Calculations on SrPt₂O₆ (P3̄1m) (at 600 K) with r2SCAN yield a median speed (heat carriers along the best direction) of 1.9 km/s and a median lifetime (heat carriers along the best direction) of 4.6 ps.
Calculations on NiRh₂Te₄ (Fd3̄m) with r2SCAN yield a mean Bader charge (Ni) of 0.02 e, a mean Bader charge (Rh) of -0.18 e and a mean Bader charge (Te) of 0.09 e.
Calculations on Cu2ZrSTe2 (C2/m) with LDA (remark: doubtful: the gap is so narrow that the bands may be inverted) yield a mean electron effective mass of 1.25 electron masses.
With r2SCAN, we obtain for Sr₃Ag₂Fe₂O₅S₂ (I4/mmm) an electrons per atom (filled shells, S 3p) of 5.1 and a band centre from the valence band top (filled shells, S 3p) of -2.29 eV.
Calculations on LaRuIn (C2/m) with r2SCAN yield an interband ε2 (3 eV) of 16 and an interband ε2 (5 eV) of 7.7.
Calculations on C₁₉H₁₈ClNO (P1̄) with r2SCAN+rVV10 yield a formation energy of -0.1 eV per atom.
With r2SCAN+rVV10 shifted to the HSE06 gap, we obtain for K2CeSe3 (C2/m) a calculated onset above band gap of 0.09 eV, an onset of direct absorption at 10 per μm of 2.22 eV, a direct absorption at 589 nm of 0.30 per μm and an efficiency of an ideal solar cell 0.5 μm thick by direct absorption of 19.1 %.
With r2SCAN, we obtain for NaAuO2 (Cmcm) (at 300 K) a frequency below which heat is carried (50%) of 77 cm-1 and a frequency below which heat is carried (90%) of 235 cm-1.
Calculations on TiPd₂In₂ (Pmmn) with r2SCAN yield an elastic constant (C11) of 179 GPa, an elastic constant (C12) of 71.4 GPa, an elastic constant (C13) of 94.6 GPa, an elastic constant (C22) of 183 GPa, an elastic constant (C23) of 93.2 GPa and an elastic constant (C33) of 175 GPa.
Calculations on MoAsF₆ (R3̄) with PBEsol yield a largest spin moment on one atom of 2.443 μB and a median energy of the optical transitions of 7.090 eV.
With PBEsol, we obtain for Na₂HgTe₂ (P2₁/m) (on the lattice of In2HgTe2) a lowest optical phonon at the zone centre (negative if imaginary) of -94.93 cm⁻¹.
Calculations on Cs₃MnI₅ (I4/mcm) with r2SCAN+U+rVV10 yield a mean Bader basin volume (Cs) of 40.3 Å³, a mean Bader basin volume (Mn) of 16.1 Å³ and a mean Bader basin volume (I) of 56.0 Å³.
Calculations on SrCa₂F₆ (I4/mmm) with HSE06 yield a calculated band gap of 9.2 eV.
With r2SCAN, we obtain for Ca₅Pd (Pnma) a mean Bader basin volume (Ca) of 27.3 Å³ and a mean Bader basin volume (Pd) of 65.5 Å³.
Calculations on cubic Laves phase TiCo₂ with r2SCAN yield a nearest neighbours (Co–Co) of 2.36 Å and a nearest neighbours (Ti–Co) of 2.77 Å.
With r2SCAN, we obtain for the (0001) surface of Lu3Al (P63/mmc) a work function of 3.7 eV.